Computed values

According to r2SCAN+rVV10, an amorphous solid of 30.0% CaO, 10.0% Al2O3, 60.0% SiO2 by moles (remark: a learned potential made the glass) has a vibrational specific heat (harmonic, T = 100 K) of 0.279 J/(g K), a vibrational specific heat (harmonic, T = 150 K) of 0.433 J/(g K), a vibrational specific heat (harmonic, T = 200 K) of 0.558 J/(g K), a vibrational specific heat (harmonic, T = 250 K) of 0.659 J/(g K), a vibrational specific heat (harmonic, T = 300 K) of 0.741 J/(g K) and a vibrational specific heat (harmonic, T = 400 K) of 0.860 J/(g K). According to r2SCAN+rVV10, amorphous Ta76La24 oxide (remark: a learned potential made the glass) has a vibrational specific heat (harmonic, T = 100 K) of 0.134 J/(g K), a vibrational specific heat (harmonic, T = 150 K) of 0.193 J/(g K), a vibrational specific heat (harmonic, T = 200 K) of 0.237 J/(g K), a vibrational specific heat (harmonic, T = 250 K) of 0.271 J/(g K), a vibrational specific heat (harmonic, T = 300 K) of 0.296 J/(g K) and a vibrational specific heat (harmonic, T = 400 K) of 0.329 J/(g K). According to r2SCAN+rVV10, amorphous Al0.59La0.41O1.5 (remark: a learned potential made the glass) has a vibrational specific heat (harmonic, T = 100 K) of 0.191 J/(g K), a vibrational specific heat (harmonic, T = 150 K) of 0.287 J/(g K), a vibrational specific heat (harmonic, T = 200 K) of 0.363 J/(g K), a vibrational specific heat (harmonic, T = 250 K) of 0.422 J/(g K), a vibrational specific heat (harmonic, T = 300 K) of 0.467 J/(g K) and a vibrational specific heat (harmonic, T = 400 K) of 0.527 J/(g K).